Computed values

Pd₈AuZn₂ [#12]; DFT-r2SCAN; formation energy relative to the convex hull 4 meV atom⁻¹; E_coh 3.84 eV per atom; total DOS at the Fermi energy 0.69 per eV per atom; bare linear specific-heat coefficient γb 17.8 mJ/(mol K²); density 11.99 g/cm3; ΔEf with SOC -0.281 eV per atom